DFT results

Crystal; Symmetry; Case; Method; Remark; Energy of H2's fragments side by side in r2SCAN [eV]
GaGeSb(011̄1) surface; P3̄m1; -; r2SCAN meta-GGA; on (01−11), next to Ge and Sb; -0.84
ScHf6TaGe16; C2; (130) surface; r2SCAN meta-GGA; on the HfTaGe6 side of (130), next to Hf and Ta; -0.43